Compound & Symmetry & Case & Theory & Remark & Result & observed \\
\hline
In$_3$GaTe$_2$Se$_2$ & - & two-dimensional crystal & vdW-DF-cx & doubtful: it includes the strain energy of another functional's geometry & mixing energy relative to isostructural In$_3$GaSe$_4$ and In$_3$GaTe$_4$ sheets 14.04 meV atom⁻¹ & - \\
MnPdBr$_6$ & C2/m & - & HSE06 & - & calculated bandgap 1.0 eV & - \\
Ac$_5$Rh$_2$O$_{12}$ & C2/m & - & HSE06 & - & calculated bandgap 0.6 eV & - \\
Sc$_6$Hf$_2$Zr & P-6m2 & - & r²SCAN & - & N(E$_F$) with SOC 0.96 per eV per atom; cohesive energy including spin-orbit coupling 4.60 eV atom⁻¹ & - \\
IrBiP & P2$_1$/c & - & HSE06 + SOC & - & thermoelectric power of the undoped crystal at 300 K with density-of-states scattering -72 uV/K; thermoelectric power of the undoped crystal at 600 K with density-of-states scattering -122 uV/K; thermoelectric power of the undoped crystal at 900 K with density-of-states scattering -104 uV/K & - \\
Ti$_6$Al$_2$C & P-62m & - & MACE-MPA-0 (machine-learned potential) & - & softest optical mode frequency at q = 0 (negative if unstable) 20.49 cm⁻¹ & - \\
rhombohedral SbI$_3$ & R-3 & - & r2SCAN+rVV10 & - & one-dimensional rms displacement of Sb atoms at 0 K 0.047 angstrom; one-dimensional rms displacement of I atoms at 0 K 0.050 angstrom & - \\
BaIrIn4 & Pmma & - & r2SCAN + SOC & The undoped crystal's own electrons and holes change the coefficient by 10 μV/K or more up to 10²⁰ per cm³ at 300 K, up to 10²¹ at 600 K and up to 10²¹ at 900 K, and the second set's often at heavier doping and lower temperature too. Those values hang on the overlap, and on giving electrons and holes the same relaxation time. HSE06 gives these bands no gap & number density of carriers of each sign without doping at 300 K 3e+21 cm⁻³; number density of carriers of each sign without doping at 600 K 3e+21 cm⁻³; number density of carriers of each sign without doping at 900 K 3e+21 cm⁻³ & - \\
Hf$_2$ZnP & P2$_1$/m & - & r²SCAN & - & ρλ figure of merit along the worst transport axis 37.3 ×10⁻¹⁶ Ω m² & - \\
Mn$_2$Ni$_3$As & R-3m & - & r²SCAN & - & bulk modulus B 158 GPa & - \\
Mg$_2$NiIn & P6$_3$/mmc & - & r²SCAN & - & bare Drude plasma energy 5.43 eV; lowest bare plasma energy over all polarisations 3.98 eV; first (lowest) plasmon energy 12.56 eV; negative of the ratio of the real to the imaginary part of the permittivity at 633 nm 0.16; percentage of solar radiation absorbed by an opaque slab 38 %; T$_{lum}$ (film thickness 10 nm) 23 % & - \\
C$_7$H$_7$IO & Pca2$_1$ & - & r2SCAN+rVV10 & - & electron effective mass along a 2.5 m0; electron effective mass along the b axis 2.9 m0 & - \\
Ag$_7$MnTiV$_7$O$_8$F$_{32}$ & P1 & - & r²SCAN & - & calculated bandgap 1.0 eV & - \\
cubic EuF$_2$ & - & - & vdW-DF-cx & - & ω$_{TO}$(Γ) 174 cm⁻¹ & zone-centre TO phonon 203 cm⁻¹ (fluorite, 80 K) \\
ZrSeS & P-4m2 & -0.5% uniaxial strain along [100] & r²SCAN & - & calculated minimum direct energy gap 0.358 eV & - \\
Li$_4$RuPdGa$_2$ & P-4m2 & - & r²SCAN & - & number of electrons in occupied 4p states per Ga atom 2.5; gallium 4p band centre (filled states only, Fermi level at zero) -2.53 eV & - \\
UK$_2$Br$_5$ & Pnma & - & r2SCAN+U and PBEsol+U & - & wavenumber ν̃ of the most intense IR line 117 cm⁻¹; infrared intensity I$_{IR}$ of the strongest IR-active phonon 194 km/mol; summed IR intensity ΣI_IR 707 km/mol; highest infrared-active longitudinal optical mode frequency 165 cm⁻¹ & - \\
Na$_3$USn$_2$S$_6$ & C2/m & - & r²SCAN & - & magnetization M 0.0 Bohr magnetons per atom & - \\
InYO$_2$ & P6$_3$/mmc & - & LDA & - & softest optical mode frequency at q = 0 (negative if unstable) 38.91 cm⁻¹ & - \\
orthorhombic Bi$_2$SiO$_5$(100) covered by tetragonal WO$_3$(001) & - & - & r2SCAN+rVV10 & - & shortest interfacial contact distance 2.06 angstrom & - \\
ScSH(11-20) slab & P-6m2 & 5.2 Å thick film & r²SCAN & - & γ$_{surf}$ 1.4 J m-2 & - \\
Ag3Zn4In & Pmma & - & r²SCAN & - & bare Drude plasma energy 7.70 eV; lowest bare plasma energy over all polarisations 7.54 eV; first (lowest) plasmon energy 10.64 eV; negative of the ratio of the real to the imaginary part of the permittivity at 633 nm 0.93; percentage of solar radiation absorbed by an opaque slab 20 %; T$_{lum}$ (film thickness 10 nm) 15 % & - \\
FrMnBr$_2$Cl & Cmcm & - & r²SCAN & not the ground state & highest Γ-point phonon frequency of the simulation cell 258.4 cm⁻¹; highest spin magnetic moment among all atomic sites 4.545 μB; mixing energy relative to FrMnCl$_3$ and FrMnBr$_3$ in the P63/mmc structure 2.152 meV atom⁻¹ & - \\
Dy$_4$CoCd & F-43m & - & r²SCAN & metallic, and in good metals electrons carry most of the heat & K/G 2.27; speed of longitudinal sound waves 3.25 km/s; transverse acoustic velocity 1.71 km/s; average sound velocity 1.91 km/s; Debye temperature θ$_D$ 195 K; minimal lattice thermal conductivity (k$_{min}$) 0.44 W/m·K & - \\
GeV2O7 & P-421m & - & r²SCAN & - & cell volume per atom 15 A^3/atom & - \\
BiCu2NdO2Se2 & P4mm, #99 & - & HSE06 & doubtful & calculated bandgap 1.4 eV & - \\
Cu$_2$O & Imma & - & r²SCAN & - & electric field gradient (EFG) V$_{zz}$ at oxygen nuclei -7.58 ×10²¹ V/m²; (V$_{xx}$ − V$_{yy}$)/V$_{zz}$ at the O site 0.32; magnitude of e²qQ/h at the O site 4.69 MHz; highest zero-field quadrupole resonance frequency of the O nuclei 1.38 MHz & - \\
CaW$_2$O$_6$ & P1 & - & r2SCAN+U & - & formation energy -2.4 eV atom⁻¹ & - \\
SrIr$_3$Si$_2$ & P6/mmm & - & r²SCAN & - & shear modulus G 105 GPa; elastic modulus (E) 266 GPa; Poisson's ratio σ 0.27; ρ 11.9 g/cm3; bulk modulus B 188 GPa; universal anisotropy index (5G_V/G$_R$ + K$_V$/K$_R$ − 6) 0.13 & - \\
YSiO & R-3m & (11-20) surface, 7.5 Å film & rev-vdW-DF2 & - & surface ionization energy 3.8 eV & - \\
CsLiSO3·2H2O & Cm & - & r²SCAN & - & elastic constant C$_{46}$ 1.8 GPa & - \\
MgLi$_2$SnSe$_4$ & I-4 & - & HSE06 & - & formation energy -1.1 eV atom⁻¹ & - \\